Simulation summary

| Formula | Space group | Method | Remark | Result |
|---|---|---|---|---|
| Ba1 Ca1 Hf2 O6 | Pm | PET-MAD-S 1.6 (machine-learned potential) | - | unit-cell volume (10 atoms) 142.1 Å³; volume per atom 14.21 Å³ |
| Al2 Ga1 N4 Sc1 | I-4m2 | DFT-PBEsol | - | unit-cell volume (16 atoms) 150.7 Å³; volume per atom 9.416 Å³ |
| Cd1 Te2 Zn1 | R3m | r2SCAN+rVV10 | - | conventional cell volume (hexagonal axes, 12 atoms) 375.7 Å³ |
| Li2 Mn1 S3 | C2/m | DFT-PBE | - | unit-cell volume (Z = 4) 381.6 Å³ |
| Ag2 Ga2 Se3 Te1 | C2 | DFT-HSE06 | - | volume of the unit cell (16 atoms) 424.0 Å³ |
| Na1 P2 Rb1 Zn2 | P-3m1 | DFT-r2SCAN | - | unit-cell volume 136.7 Å³; number of atoms in the cell 6; volume per atom 22.78 Å³ |
| Bi1 Hg1 Li2 | Fm-3m | r2SCAN+rVV10 | - | volume of the unit cell 321.4 Å³; number of formula units Z 4; volume per atom 20.09 Å³ |
| C4 Nb1 Si1 Ti2 | Pm | DFT-PBEsol | doubtful: a reported test of magnetic order or of stability may not show what is said of it | volume of the conventional unit cell (Z = 2) 182.0 Å³ |
| Al1 As1 Co2 Ta2 | Ama2 | DFT-HSE06 | - | cell volume V 722.0 Å³; number of formula units Z 8 |
| Bi3 Ge1 Sb1 Se7 | P3m1 | rVV10 | - | unit-cell volume 342.9 Å³; number of atoms in the cell 12 |
| Ga1 Ni1 Pd1 | P4/nmm | BEEF-vdW | - | cell volume V 84.58 Å³; number of atoms in the cell 6 |
| Co2 Ir1 Mo4 Rh1 | P4/mmm | DFT (LDA) | - | conventional cell volume 106.2 Å³; number of formula units Z 1 |